According to PET-OMat-S (machine-learned potential), Au2ScYGe2 [P3m1, trigonal] has a cell volume V of 120.7 Å³ and a number of atoms in the cell of 6. At the DFT (PBEsol) level, ZnAu2Sr2Si5 [Amm2, orthorhombic] shows a cell volume V (20 atoms) of 385.0 Å³. According to DFT (PBEsol), InLi2Sb [P4/mmm, tetragonal] has a cell volume V of 79.16 Å³ and a number of atoms in the cell of 4. At the DFT (PBE) level, AlIn3N4 [C2/m, monoclinic] shows a cell volume V of 190.9 Å³ and a number of formula units Z of 2. At the rigid-ion Morse (force field) level, 2H-CuScO2 shows a cell volume V of 101.8 Å³ and a number of atoms in the cell of 8. According to GFN1-xTB (tight binding), MoNb10 [C2/m, monoclinic] has a cell volume V (22 atoms) of 412.4 Å³. According to rVV10, Pt2NbSSe5 [P3m1, trigonal] has a cell volume V (9 atoms) of 199.6 Å³. According to DFT (PBEsol), FeBaN3 [Pmc21, orthorhombic] has a cell volume V of 167.3 Å³ and a number of formula units Z of 2. According to hybrid DFT (HSE06), AgRuSr2N [P4/mmm, tetragonal] has a cell volume V of 112.6 Å³, a number of formula units Z of 1 and a volume per atom of 22.52 Å³. According to PET-MAD-S 1.6 (machine-learned potential), RhRb3ClF5 [Cm, monoclinic] has a cell volume V (20 atoms) of 461.9 Å³. According to BLYP, C15b AuBe5 has a cell volume V of 226.4 Å³ and a number of formula units Z of 4. At the PET-OMAD-S (machine-learned potential) level, antiperovskite InSc3C [Pm-3m, cubic] shows a cell volume V (Z = 1) of 91.26 Å³ and a volume per atom of 18.25 Å³. According to DFT-LDA, IrPd [P-6m2] has a cell volume V (Z = 1) of 27.99 Å³ and a volume per atom of 14.00 Å³. At the DFT (PBEsol) level, Au2MnMg [P4/mmm, tetragonal] shows a cell volume V of 65.99 Å³ and a number of atoms in the cell of 4. According to DFT (r2SCAN), Ba3LaPu2O9 [C2/m] has a cell volume V (30 atoms) of 522.9 Å³. According to DFT (PBE), Ti2RuFeO6 [R3] has a cell volume V (hexagonal axes, Z = 3) of 314.4 Å³ and a volume per atom of 10.48 Å³. According to PET-OMat-S (machine-learned potential), hexagonal diamond silicon [P63/mmc, hexagonal] has a cell volume V of 81.68 Å³, a number of atoms in the cell of 4 and a volume per atom of 20.42 Å³. According to DFT (r2SCAN), Si3O6At [C2/m] has a cell volume V (Z = 8) of 1578 Å³. According to PBE+U, FeLiSO4 [Cmcm, orthorhombic] has a cell volume V (Z = 4) of 317.8 Å³. At the DFT-LDA level, ZnPbSSe [P3m1, trigonal] shows a cell volume V of 109.0 Å³ and a number of formula units Z of 1. According to DFT (r2SCAN), B2CS [I-42d] has a cell volume V (Z = 4) of 141.1 Å³ and a volume per atom of 8.820 Å³. At the PET-OMat-S (machine-learned potential) level, Bi4Hf5 [I4/m, tetragonal] shows a cell volume V (18 atoms) of 471.7 Å³. According to DFT-LDA, Ga2S2Te [R-3m, rhombohedral] has a cell volume V (hexagonal axes, Z = 3) of 308.9 Å³. At the MACE-MPA-0 (machine-learned potential) level, SnLaO2Br [Fmm2, orthorhombic] shows a cell volume V (60 atoms) of 1230 Å³. At the DFT-LDA level, MgCd2STe2 [P3m1] shows a cell volume V (Z = 1) of 178.5 Å³ and a volume per atom of 29.76 Å³. According to DFT (r2SCAN), α-cristobalite-like CO2 [P41212] has a cell volume V of 89.91 Å³ and a number of atoms in the cell of 12. According to DFT (PBEsol), GaInNb4Hf4 [Cmmm, orthorhombic] has a cell volume V of 381.2 Å³, a number of formula units Z of 2 and a volume per atom of 19.06 Å³. According to vdW-DF3-opt2, Sn2PtFeNb2 [I-42d, tetragonal] has a cell volume V (Z = 4) of 450.8 Å³. At the HSEsol level, Li2CdGeSe4 [I-4] shows a cell volume V of 387.7 Å³ and a number of atoms in the cell of 16. According to r²SCAN+rVV10, Ag2Rb3Cl5 [Immm, orthorhombic] has a cell volume V (Z = 2) of 541.6 Å³. At the DFT (r2SCAN) level, WVO4 [C2/m, monoclinic] shows a cell volume V (Z = 4) of 253.9 Å³. At the SevenNet-0 (machine-learned potential) level, L21 Co2MnGe shows a cell volume V of 188.5 Å³ and a number of formula units Z of 4.